Computed values

Formula; Space group; System; Theory; Remark; Highest phonon wavenumber at q = 0 (without LO–TO splitting) [cm^-1]; experiment
SrGeF; R-3m; -; PET-MAD-S 1.6 (machine-learned potential); without LO-TO splitting; 285; -
C10H6Cl6CoN2; P-4b2; -; r2SCAN+rVV10; without LO-TO splitting; 3207; -
Cd2Y; Fd-3m; -; MACE-MPA-0 (machine-learned potential); without LO-TO splitting; 143; -
Mg2Cd2S3Te; R3m; -; r²SCAN; without LO-TO splitting; 377; -
CaYNi2; P4/mmm; -; HSE; without LO-TO splitting; 217; -
TiWS2Se2; P-3m1; pressurized to 6 GPa; GFN1-xTB (tight binding); without LO-TO splitting; 410; -
CuAlTeSe; Cc; -; r²SCAN; without LO-TO splitting; 352; -
Au8Sn3; C2/m; -; r²SCAN; without LO-TO splitting; 156; -
Zr3C2N; I4/mmm; -; r²SCAN; without LO-TO splitting; 591; -
Na2PbHgCl6; R3; uniaxial strain ∥ [1-100]: +0.75%; GGA-PBEsol; without LO-TO splitting; 238; -
Ba3PtO4; I4/mmm; -; PET-MAD-S 1.6 (machine-learned potential); without LO-TO splitting; 626; -
CaCuP4O12; C2/c; -; r²SCAN; without LO-TO splitting; 1307; -
CsHgAs3O6; R3; -; MACE-MPA-0 (machine-learned potential); without LO-TO splitting; 744; -
Ag2In2TeS3; C2; -; r2SCAN+rVV10; without LO-TO splitting; 315; -
Pb2HgSnS4; Pmm2; -; SevenNet-0 (machine-learned potential); without LO-TO splitting; 228; -
zinc-blende beryllia; -; -; r²SCAN; without LO-TO splitting; 726; BeO (bromellite, P63mc): highest zone-centre phonon = 1097 cm⁻¹ (Raman)
B2PSb; P-4m2; in the unit cell of B2PAs; GGA-PBEsol; without LO-TO splitting; 801; -
Pb5Si2C; P3m1; -; r²SCAN; without LO-TO splitting; 879; -
Cs2RbMg3H9; R-3m; -2% uniaxial strain along [11-20]; SevenNet-0 (machine-learned potential); without LO-TO splitting; 1090; -
FeAu7; Fm-3m; -; BEEF-vdW; "not the ground state; without LO-TO splitting"; 141; -
Cu2As4S3Cl2; P2_1/m; -; r2SCAN+rVV10; without LO-TO splitting; 376; -
neodymium monosilicate; P2_1/c; -; r²SCAN; without LO-TO splitting; 1012; -
BaVNiP2; I-4m2; -; r²SCAN; without LO-TO splitting; 410; -
Hf2Cr3Mn; R-3m; -; PET-OMat-S (machine-learned potential); without LO-TO splitting; 345; -
beta-cadmium indium selenide; I-4; -; r2SCAN+rVV10; without LO-TO splitting; 220; -
Ca3Sb2S4Te2; R-3m; +0.75% (0001) biaxial strain; HSE06+D3(BJ); without LO-TO splitting; 327; -
AgZn5; P4/mmm; -; PET-OMAD-S (machine-learned potential); without LO-TO splitting; 197; -
Pt4Hg; R-3m; -; r²SCAN; without LO-TO splitting; 179; -
Sc2Zn3Al; Cm; -; PET-OMAD-S (machine-learned potential); without LO-TO splitting; 328; -
SnGeSe2; Pmn2_1; -; r2SCAN+rVV10; without LO-TO splitting; 221; -
Zn7SeTe6; R3m; -; PET-OMAD-S (machine-learned potential); without LO-TO splitting; 220; -
VTiCN; I41md; -; SevenNet-l3i5 (machine-learned potential); without LO-TO splitting; 600; -